Calculated properties

With HSE06 + spin-orbit coupling, we obtain for electrons in SrV2O6 [C222] a Seebeck coefficient at 600 K and a carrier concentration of 1e+18 cm⁻³ of -759 μV K⁻¹, a Seebeck coefficient at 600 K and a carrier concentration of 1e+19 cm⁻³ of -561 μV K⁻¹, a Seebeck coefficient at 600 K and a carrier concentration of 1e+20 cm⁻³ of -364 μV K⁻¹ and a Seebeck coefficient at 600 K and a carrier concentration of 1e+21 cm⁻³ of -172 μV K⁻¹.
With r2SCAN + spin-orbit coupling, we obtain for negative charge carriers (e⁻) in perovskite YGaO3 [Pnma] a Seebeck coefficient at 600 K and a carrier concentration of 1e+18 cm⁻³ of -488 μV K⁻¹, a Seebeck coefficient at 600 K and a carrier concentration of 1e+19 cm⁻³ of -293 μV K⁻¹ and a Seebeck coefficient at 600 K and a carrier concentration of 1e+20 cm⁻³ of -121 μV K⁻¹.
Calculations on p-type carriers in YMgAl [P-62m] with HSE06 + spin-orbit coupling yield a Seebeck coefficient at 600 K and a carrier concentration of 1e+18 cm⁻³ of -19 μV K⁻¹, a Seebeck coefficient at 600 K and a carrier concentration of 1e+19 cm⁻³ of -18 μV K⁻¹, a Seebeck coefficient at 600 K and a carrier concentration of 1e+20 cm⁻³ of -17 μV K⁻¹ and a Seebeck coefficient at 600 K and a carrier concentration of 1e+21 cm⁻³ of 19 μV K⁻¹.
With r2SCAN + spin-orbit coupling, we obtain for p-type carriers in Pd5GaAs [P4/mmm] (remark: The undoped crystal's own electrons and holes change the coefficient by 10 μV/K or more up to 10²⁰ per cm³ at 300 K, up to 10²¹ at 600 K and up to 10²¹ at 900 K, and the second set's often at heavier doping and lower temperature too. Those values hang on the overlap, and on giving electrons and holes the same relaxation time. r2SCAN can close a real gap) a Seebeck coefficient at 600 K and a carrier concentration of 1e+18 cm⁻³ of 6 μV K⁻¹, a Seebeck coefficient at 600 K and a carrier concentration of 1e+19 cm⁻³ of 6 μV K⁻¹, a Seebeck coefficient at 600 K and a carrier concentration of 1e+20 cm⁻³ of 7 μV K⁻¹ and a Seebeck coefficient at 600 K and a carrier concentration of 1e+21 cm⁻³ of 15 μV K⁻¹.
Calculations on negative charge carriers (e⁻) in Ba3ZrSn2O9 [P-3m1] with HSE06 + spin-orbit coupling yield a Seebeck coefficient at 600 K and a carrier concentration of 1e+18 cm⁻³ of -448 μV K⁻¹, a Seebeck coefficient at 600 K and a carrier concentration of 1e+19 cm⁻³ of -254 μV K⁻¹ and a Seebeck coefficient at 600 K and a carrier concentration of 1e+20 cm⁻³ of -94 μV K⁻¹.
Calculations on electrons in YAgSe2 [P212121] with HSE06 + spin-orbit coupling yield a Seebeck coefficient at 600 K and a carrier concentration of 1e+18 cm⁻³ of -642 μV K⁻¹, a Seebeck coefficient at 600 K and a carrier concentration of 1e+19 cm⁻³ of -444 μV K⁻¹, a Seebeck coefficient at 600 K and a carrier concentration of 1e+20 cm⁻³ of -251 μV K⁻¹ and a Seebeck coefficient at 600 K and a carrier concentration of 1e+21 cm⁻³ of -95 μV K⁻¹.
Calculations on holes in CaH4P2O8 [P-1] with HSE06 + spin-orbit coupling (remark: The holes are so heavy that they may hop rather than move in bands, which the calculation assumes) yield a Seebeck coefficient at 600 K and a carrier concentration of 1e+18 cm⁻³ of 810 μV K⁻¹, a Seebeck coefficient at 600 K and a carrier concentration of 1e+19 cm⁻³ of 611 μV K⁻¹, a Seebeck coefficient at 600 K and a carrier concentration of 1e+20 cm⁻³ of 413 μV K⁻¹ and a Seebeck coefficient at 600 K and a carrier concentration of 1e+21 cm⁻³ of 216 μV K⁻¹.
Calculations on negative charge carriers (e⁻) in SmN [Fm-3m] with HSE06 hybrid DFT yield a Seebeck coefficient at 600 K and a carrier concentration of 1e+18 cm⁻³ of -498 μV K⁻¹, a Seebeck coefficient at 600 K and a carrier concentration of 1e+19 cm⁻³ of -310 μV K⁻¹ and a Seebeck coefficient at 600 K and a carrier concentration of 1e+20 cm⁻³ of -135 μV K⁻¹.
Calculations on negative charge carriers (e⁻) in SrSbSe2F [P4/nmm] with HSE06 + spin-orbit coupling yield a Seebeck coefficient at 600 K and a carrier concentration of 1e+19 cm⁻³ of -43 μV K⁻¹, a Seebeck coefficient at 600 K and a carrier concentration of 1e+20 cm⁻³ of -110 μV K⁻¹ and a Seebeck coefficient at 600 K and a carrier concentration of 1e+21 cm⁻³ of -85 μV K⁻¹.
Calculations on p-type carriers in Na2TiF6 [P321] with r2SCAN + spin-orbit coupling (remark: The holes are so heavy that they may hop rather than move in bands, which the calculation assumes) yield a Seebeck coefficient at 600 K and a carrier concentration of 1e+18 cm⁻³ of 897 μV K⁻¹, a Seebeck coefficient at 600 K and a carrier concentration of 1e+19 cm⁻³ of 699 μV K⁻¹, a Seebeck coefficient at 600 K and a carrier concentration of 1e+20 cm⁻³ of 500 μV K⁻¹ and a Seebeck coefficient at 600 K and a carrier concentration of 1e+21 cm⁻³ of 302 μV K⁻¹.
Calculations on negative charge carriers (e⁻) in Mg3MoO6 [R-3] with HSE06 + spin-orbit coupling yield a Seebeck coefficient at 600 K and a carrier concentration of 1e+18 cm⁻³ of -813 μV K⁻¹, a Seebeck coefficient at 600 K and a carrier concentration of 1e+19 cm⁻³ of -615 μV K⁻¹, a Seebeck coefficient at 600 K and a carrier concentration of 1e+20 cm⁻³ of -417 μV K⁻¹ and a Seebeck coefficient at 600 K and a carrier concentration of 1e+21 cm⁻³ of -221 μV K⁻¹.
Calculations on holes in α-AuSe [C2/m] with r2SCAN + spin-orbit coupling (remark: The undoped crystal's own electrons and holes change the coefficient by 10 μV/K or more up to 10²¹ per cm³ at 300 K, up to 10²¹ at 600 K and up to 10²¹ at 900 K, and the second set's often at heavier doping and lower temperature too. Those values, of which some even have their sign reversed, hang on the overlap, and on giving electrons and holes the same relaxation time. r2SCAN can close a real gap. HSE06 gives these bands no gap) yield a Seebeck coefficient at 600 K and a carrier concentration of 1e+18 cm⁻³ of -12 μV K⁻¹, a Seebeck coefficient at 600 K and a carrier concentration of 1e+19 cm⁻³ of -12 μV K⁻¹, a Seebeck coefficient at 600 K and a carrier concentration of 1e+20 cm⁻³ of -11 μV K⁻¹ and a Seebeck coefficient at 600 K and a carrier concentration of 1e+21 cm⁻³ of 6 μV K⁻¹.